Calculated properties

With GGA-PBEsol, we obtain for Al7Pt (space group #10) a minimum optical phonon frequency ω_min at the Γ point (imaginary modes negative) of 73.97 cm^-1, an electron-phonon coupling constant λ of 0.545 and an electron MFP at 300 K of 10.09 nm.

With HSE06 hybrid DFT, we obtain for AlScBa2O5 (space group #194) a theoretical minimum vertical gap between the valence and conduction bands of 3.74 eV, a density ρ of 5.00 g/cm³ and an energy above the convex hull of competing phases of -16 meV per atom.

Calculations on ZrTiGe2O8 (space group I-4) with r2SCAN meta-GGA yield a mean atomic volume of 10 Å^3/atom.

Calculations on Ge incorporated on the Sn sublattice in SnAu3Sc4 (space group #166) (1 in 4) with r²SCAN+SOC yield a substitution energy of -0.5 eV.

Calculations on Ga3K (space group #119) with r2SCAN meta-GGA yield a total magnetic moment per atom of 0.0 μ_B/atom.

With r2SCAN meta-GGA, we obtain for ReZnSr2O6 (space group #14) a Curie temperature T_C of 56 K, a T_MFA of 73 K, a Θ_CW of 73 K, a magnon band width of 73 meV, a D_sw of 183 meV Å² and an exchange stiffness coefficient of 0.59 pJ/m.

With r2SCAN meta-GGA, we obtain for Cu2CoY8 (space group #12) a Cu quadrupolar coupling constant C_Q (absolute value) of 21.8 MHz and a maximum copper nuclear quadrupole resonance (NQR) frequency of 11.4 MHz.

With r2SCAN meta-GGA, we obtain for Zn5Au4Sc2 (space group #69) a real permittivity ε′ at 633 nm of -5.7 and an imaginary part of the dielectric constant at a wavelength of 633 nm of 21.

Calculations on Mg2SiSe4 (space group #121) (at 600 K) with r²SCAN+rVV10 yield a force from third-order IFCs as % of that from second-order IFCs at classical thermal displacements of 25, a 4ph percentage of the scattering rate of heat-carrying modes of 21 and a coherence contribution to lattice thermal conductivity in percent of 7.

Calculations on SrPd4As3 (space group P4/mmm) with r2SCAN meta-GGA yield a number of electrons in occupied 4d states per Pd atom of 9.3, a centroid of the occupied Pd 4d PDOS (E_F = 0) of -3.22 eV, a number of electrons in occupied 4s states per As atom of 1.7, a centroid of the occupied As 4s PDOS (E_F = 0) of -11.74 eV, a number of electrons in occupied 4p states per As atom of 3.7 and a centroid of the occupied As 4p PDOS (E_F = 0) of -4.14 eV.

Calculations on the largely disordered Zn3Al/a-HfSiO4 interface, with 7 O/nm² at the interface with r²SCAN with HSE06 band edges (remark: a learned potential made the glass; doubtful) yield a p-type Schottky barrier of 4.551 eV.

Calculations on K3AsS4 (space group #62) with r²SCAN+rVV10 yield a VB1–VB2 splitting of 0.02 eV.